With r2SCAN+rVV10, we obtain for AuInBi intermetallic in C2/m a width of the hyperbolic frequency range of 0.00 eV and an interband ε_2 averaged over 800–2500 nm of 58. Calculations on Sc4IrPd2 intermetallic in R-3m with r2SCAN yield a width of the hyperbolic frequency range of 0.00 eV and an interband ε_2 averaged over 800–2500 nm of 39. Calculations on Sc6IrCu2 in Immm with r2SCAN yield a width of the hyperbolic frequency range of 0.00 eV and an interband ε_2 averaged over 800–2500 nm of 35. Calculations on Sc5Ga2Ge2 (scandium gallium germanide) in Cmce with r2SCAN yield a width of the hyperbolic frequency range of 0.00 eV and an interband ε_2 averaged over 800–2500 nm of 38. Calculations on La2Pt3Ga5 in Ibam with r2SCAN yield a width of the hyperbolic frequency range of 0.00 eV and an interband ε_2 averaged over 800–2500 nm of 42. Calculations on La2Rh3IrGa4 in P-4m2 with r2SCAN yield a width of the hyperbolic frequency range of 0.00 eV and an interband ε_2 averaged over 800–2500 nm of 26. With r2SCAN, we obtain for La8CoIr2 intermetallic in C2/m a width of the hyperbolic frequency range of 0.00 eV and an interband ε_2 averaged over 800–2500 nm of 43. With r2SCAN, we obtain for Mg2Pd4In3 intermetallic in P-3m1 a width of the hyperbolic frequency range of 0.00 eV and an interband ε_2 averaged over 800–2500 nm of 10. Calculations on MgRh2Zn6 intermetallic in C2/m with r2SCAN yield a width of the hyperbolic frequency range of 0.00 eV and an interband ε_2 averaged over 800–2500 nm of 34. Calculations on AgAuP4 (silver gold phosphide) in Cmmm with r2SCAN yield a width of the hyperbolic frequency range of 0.00 eV and an interband ε_2 averaged over 800–2500 nm of 18. With r2SCAN, we obtain for CaInGa6 in Pmm2 a width of the hyperbolic frequency range of 0.00 eV and an interband ε_2 averaged over 800–2500 nm of 80. Calculations on Ni6ZnB3 (nickel zinc boride) in Cmc2_1 with r2SCAN yield a width of the hyperbolic frequency range of 0.00 eV and an interband ε_2 averaged over 800–2500 nm of 44. Calculations on LaSc2MgPt2 intermetallic in P-3m1 with r2SCAN yield a width of the hyperbolic frequency range of 0.00 eV and an interband ε_2 averaged over 800–2500 nm of 32. Calculations on LaMg2Au4Al intermetallic in R-3m with r2SCAN yield a width of the hyperbolic frequency range of 0.00 eV and an interband ε_2 averaged over 800–2500 nm of 43. With r2SCAN, we obtain for Sc2ZrSnN (scandium zirconium tin nitride) in P4/mmm a width of the hyperbolic frequency range of 0.00 eV and an interband ε_2 averaged over 800–2500 nm of 24. Calculations on C8H4Cl2S8 in C2/m with r2SCAN+rVV10 yield a width of the hyperbolic frequency range of 0.21 eV and an interband ε_2 averaged over 800–2500 nm of 4.8. Calculations on MgAuGa2 in Cmcm with r2SCAN yield a width of the hyperbolic frequency range of 0.00 eV and an interband ε_2 averaged over 800–2500 nm of 34. With r2SCAN, we obtain for Ca5InGa2 intermetallic in I4/mcm a width of the hyperbolic frequency range of 0.00 eV and an interband ε_2 averaged over 800–2500 nm of 25. Calculations on Mg6AuZn5 in P2/m with r2SCAN yield a width of the hyperbolic frequency range of 0.00 eV and an interband ε_2 averaged over 800–2500 nm of 59. With r2SCAN, we obtain for ScHfIrAu intermetallic in P4mm a width of the hyperbolic frequency range of 0.00 eV and an interband ε_2 averaged over 800–2500 nm of 38. Calculations on Ca2Pd4Sn3Ge (calcium palladium tin germanide) in P-4m2 with r2SCAN yield a width of the hyperbolic frequency range of 0.00 eV and an interband ε_2 averaged over 800–2500 nm of 41. Calculations on tantalum diselenide (TaSe2) in C2/m with r2SCAN+rVV10 yield a width of the hyperbolic frequency range of 0.00 eV and an interband ε_2 averaged over 800–2500 nm of 16. With r2SCAN, we obtain for YAg6Ge2 (yttrium silver germanide) in P4/mmm a width of the hyperbolic frequency range of 0.00 eV and an interband ε_2 averaged over 800–2500 nm of 42. With r2SCAN, we obtain for BaPt2Al intermetallic in R-3m a width of the hyperbolic frequency range of 0.00 eV and an interband ε_2 averaged over 800–2500 nm of 27.